r2SCAN predicts that the (311) surface of cubic PaB12 (Fm-3m, cubic) has a surface energy of 3.10 J/m².
r2SCAN predicts that orthorhombic Nb3Ru6Mn2Fe (Immm, orthorhombic) has an energy of formation of -0.29 eV per atom.
r2SCAN predicts that the (10-10) surface of hexagonal SrAs2O6 (P63/mcm, hexagonal) (terminated by 2 O, with As beneath, from the bulk band edges) has a surface ionization energy of 9.10 eV.
r2SCAN predicts that tetragonal NaAgCdGeO4 (I-4, tetragonal) has a mean electron mass of 0.32 electron masses.
r2SCAN+U+rVV10 predicts that triclinic C4H4Mn3O10P2 (P-1, triclinic) has a shear modulus of 22.0 GPa, a Young's modulus of 57.7 GPa, a Poisson ratio of 0.31, a density of 2.97 g/cm³, a hydrostatic bulk modulus of 43.0 GPa and a universal anisotropy index of 2.4.
r2SCAN+rVV10 shifted to the HSE06 gap predicts that triclinic CsAs2Se4 (P-1, triclinic) has a refractive index at long wavelengths of 3.04, an electronic permittivity of 9.22, a refractive index at 589 nm of 3.92, a birefringence at long wavelengths of 0.755, a birefringence at 589 nm of 1.535 and an onset of direct absorption at 1 per μm of 2.14 eV.
r2SCAN predicts that rhombohedral CaLaMg2Au4 (R-3m, rhombohedral) has an energy of formation of -0.74 eV per atom.
HSE06 gives a Ba atom occupying a Nb lattice site (Ba_Nb) in ilmenite-type LiNbO3 (R-3, rhombohedral) (1 of 8 replaced) a computed gap between filled and empty levels of 2.693 eV, a net spin moment of the cell of 3 μB and a largest spin moment on one atom of 0.568 μB.
G0W0 from r2SCAN gives monoclinic Cs3(SH)S (P21/c, monoclinic) (gap: G0W0) a computed least direct gap by G0W0, before the exciton of 3.66 eV.
r2SCAN predicts that cubic Co4AlSi6P (P-43m, cubic) has a computed band gap of 0.00 eV.
r2SCAN gives hexagonal MnFe3 (P-6m2, hexagonal) a site moments (Mn) of 3.57 μB.
r2SCAN gives HfNiPdZn (F-43m) an interband ε2 (3 eV) of 9.9 and an interband ε2 (5 eV) of 12.